* Hf3GeO8 (I-42m), face: (0 0 1): r²SCAN surface energy of the lowest termination of (001) 1.30 J/m²